r2SCAN shifted to the HSE06 gap predicts that monoclinic calcium bismuth oxide (CaBi₂O₄) (space group C2/m) has a RI (589 nm, ⊥ bc plane) of 2.13, a n_c(589 nm) of 2.27 and a refractive index for 589 nm light polarised parallel to the b-axis of 2.29. r2SCAN+rVV10 with HSE06 band edges gives a Se atom occupying a S lattice site in orthorhombic Nb₂PS₁₀ (space group P2₁2₁2) (site 4c at 0.17 0.11 0.6) a number of unpaired spins in charge state 0 of 0.00, a number of unpaired spins in charge state -1 of 1 and a number of unpaired spins in charge state -2 of 0.00. r2SCAN+U shifted to the HSE06 gap gives monoclinic copper cobalt fluoride (Cu₂CoF₆) (space group Cc) a long-wavelength index of refraction of 1.62, an electronic dielectric constant of 2.64, a refractive index at 589 nm of 1.66, a Δn(λ → ∞) of 0.137, a birefringence at 589 nm of 0.163 and an Abbe number V_d of 18. r2SCAN+rVV10 predicts that triclinic C₇H₁₂Cl₂O (space group P1̄) has a distance between the nearest carbon and hydrogen atoms of 1.09 angstrom, a distance between the nearest carbon and oxygen atoms of 1.22 angstrom and a distance between the nearest carbon and chlorine atoms of 1.78 angstrom. r2SCAN+rVV10 predicts that tetragonal lanthanum zinc selenide (La₅ZnSe₄) (space group I4/m) has an average La Bader charge of 1.50 e, an average Zn Bader charge of -1.58 e and an average Se Bader charge of -1.48 e. r2SCAN+rVV10 predicts that tetragonal hafnium tantalum nickel germanide (HfTaNi₂Ge₄) (space group P4mm) (remark: doubtful: it includes the strain energy of another functional's geometry) has a formation enthalpy of -0.41 eV per atom. r²SCAN gives orthorhombic lanthanum gold nitride (La₄AuN₂) (space group Cmcm) a formation enthalpy of -1.08 eV per atom. GGA-PBEsol gives Mg2CdZn4O7 (space group R3m) a formation enthalpy of -1.74 eV per atom.